Calculated properties

According to r2SCAN, Sc5GeS4 in I4/m has a reflectance (450 nm) of 34 %, a reflectance (550 nm) of 32 %, a reflectance (633 nm) of 26 % and a reflectance (650 nm) of 25 %.